Computed values

1. Ba4PdPt3 (space group Pmm2): DFT-r2SCAN calculated band gap with spin-orbit coupling 0.00 eV
2. rhombohedral Pb2ZrTiO6 (space group R3m), antimony atom occupying a titanium lattice site, at the chemical potential limit most favorable to the defect: r²SCAN with HSE06 band edges formation energy with Fermi level in mid gap -0.36 eV
3. rhombohedral CsAg2BiCl6 (space group R3): r²SCAN+rVV10 nearest neighbours (Ag–Cl) 2.66 Å, nearest neighbours (Bi–Cl) 2.68 Å, nearest neighbours (Cs–Cl) 3.36 Å
4. orthorhombic OsP4 (space group C222_1): BLYP volume 17 Å³ per atom